Computed values

r2SCAN with HSE06 band edges gives Be on Ge's site in BeGeN2 (Pna21) (remark: further charges may be stable) an emission width at 300 K (electron capture at charge -1) of 0.67 eV.

r2SCAN with HSE06 band edges predicts that Ca on La's site in LaMg2NbN4 (Pmn21) (remark: further charges may be stable) has an emission width at 300 K (electron capture at charge 0) of 0.39 eV.

r2SCAN+rVV10 with HSE06 band edges predicts that Mg vacancy in Na14Mg2Te9 (P-3) (remark: further charges may be stable) has an emission width at 300 K (electron capture at charge -1) of 0.39 eV.

r2SCAN with HSE06 band edges gives O vacancy in TiGeO4 (P21/c) (site 4e at 0.35 0.7 0.66) (remark: further charges may be stable) an emission width at 300 K (hole capture at charge 0) of 0.69 eV.